Au1 Sc3 (space group Pnma) by DFT (r2SCAN) => DOS at the Fermi level 0.25 per eV per atom
Mn3 Pt12 Ta1 (space group P4/mmm) by DFT (r2SCAN) => total magnetic moment per atom 0.89 μB/atom
Ge2 Re3 Sn1 (space group P6/mmm) by DFT (r2SCAN) => min. optical phonon freq. at Γ (imag. as negative) -99.23 cm⁻¹
ordered Ti$_{0.5}$Zr$_{0.5}$N (space group C2/m), uniaxial strain ∥ [010]: +0.8% by DFT (r2SCAN) => average DOS within approximately ±0.4 eV of the Fermi level 0.388 states/eV per atom, E$_{strained}$ − E$_{unstrained}$ 0.788 meV per atom, applied uniaxial stress (σ > 0 for tension) 3.018 GPa
Al2 As4 Eu3 (space group C2/c) by hybrid DFT (HSE06) => calculated band-gap energy 0.84 eV
MoO$_3$(100)/Ta$_3$I$_7$(001) by r²SCAN+rVV10 => separation work 0.15 J m-2, closest atomic contact across the interface 3.30 Å, potential step due to the interface dipole 1.45 eV
F4 Mn1 Ra1 (space group Cmc2$_1$) by r²SCAN+U shifted to the HSE06 gap => direct absorption onset at α = 1 μm⁻¹ 6.57 eV, calculated offset of the absorption onset above the band gap 1.59 eV, direct absorption onset at α = 10 μm⁻¹ 7.48 eV, α$_{dir}$(589 nm) 0.00 per μm, ideal solar cell efficiency η (thickness L = 0.5 μm, direct absorption) 0.0 %
η-W$_6$Fe$_6$C by DFT (r2SCAN) => W 5d orbital occupancy per atom 5.0, centre of gravity of the occupied W 5d states with respect to the Fermi energy -3.00 eV, Fe 3d orbital occupancy per atom 6.7, centre of gravity of the occupied Fe 3d states with respect to the Fermi energy -2.86 eV, C 2p orbital occupancy per atom 3.3, centre of gravity of the occupied C 2p states with respect to the Fermi energy -5.56 eV
cubic CdS(111)A/Be$_2$C(111) by r²SCAN+rVV10 => separation work 0.60 J m-2, closest atomic contact across the interface 2.54 Å, potential step due to the interface dipole 0.31 eV
As3 Ge1 P1 Sn1 Zn2 (space group P1) by r²SCAN+D3(BJ) => electron band mass 0.06 m_e
Ba2 Pd1 Sr3 (space group Immm) by MS-PBEl => average DOS within approximately ±0.4 eV of the Fermi level 1.013 states/eV per atom
C$_2$H$_5$N$_3$O$_4$S$_2$ (space group P2$_1$2$_1$2$_1$) by r²SCAN+rVV10 shifted to the HSE06 gap => refractive index along the a axis at 589 nm 1.73, real part of the refractive index for E ∥ b at 589 nm 1.82, n (E ∥ c, λ = 589 nm) 1.65
Ba12 In7 Mg1 (space group R$\bar{3}$) by DFT (r2SCAN) => average volume per atom 48.1 Å³ per atom
As3 H1 Sr5 (space group P6$_3$/mcm) by r²SCAN+rVV10 => density-of-states mass of conduction electrons 2.0 m_e, effective density of states in the conduction band at room temperature 7.1e+19 cm^-3, energy separation to the next conduction band 0.00 eV, hole effective mass m$_p$* 0.28 m_e, density of states effective mass of holes 0.29 m_e, effective density of states at the valence band edge at room temperature 3.8e+18 cm^-3
Ba1 Ga4 Ge3 (space group P4/mmm) by DFT (r2SCAN) => phonon-limited basal-plane resistivity at room temperature 12.65 micro-ohm cm, c-axis ρ$_e$-ph at room temperature 98.11 micro-ohm cm, electron-phonon coupling strength λ 0.528, average distance an electron travels between collisions at room temperature 8.636 nm
O1 S1 W1 (space group P4/nmm) by DFT (r2SCAN) => bulk modulus B 66 GPa
O48 Pb15 Sb8 Sn1 Tm8 (space group P1) by DFT (r2SCAN) => electronic contribution to the dielectric constant from r2SCAN 5.13
Ac1 Br6 In2 Na1 (space group R3) by r²SCAN+rVV10 => density-of-states mass of conduction electrons 3.7 m_e, effective density of states in the conduction band at room temperature 1.8e+20 cm^-3, energy separation to the next conduction band 0.13 eV, hole effective mass m$_p$* 4.5 m_e, density of states effective mass of holes 6.0 m_e, effective density of states at the valence band edge at room temperature 3.7e+20 cm^-3
Cu1 F6 Ga1 Rb1 (space group P312) by PBEsol+DMFT => largest long-lived d-shell local moment in the paramagnetic state 0.961 μB, maximum instantaneous local moment of a d shell 0.981 μB
InGa2Bi2 (space group P4/mbm) by r²SCAN+rVV10 => average volume per atom 25.5 Å³ per atom
AlGa$_3$N$_4$(010) [wurtzite (11-20)]/TlSe(110) by r²SCAN+rVV10 => separation work 0.41 J m-2, closest atomic contact across the interface 2.59 Å, potential step due to the interface dipole 0.66 eV
Br4 Ce1 Na1 (space group C2/m) by r²SCAN+rVV10 => depth of the other spin channel's band edge below the valence band maximum 1.81 eV, opposite-spin conduction band edge above the CBM 0.79 eV
CoFeP4O12 (space group C2/c) by r²SCAN+U and HSE06 => highest polar LO phonon frequency 1365 cm⁻¹
Ga3 In2 P4 Sb1 (space group Imm2) by PET-MAD-S 1.6 (machine-learned potential) => average volume per atom 23.9 Å³ per atom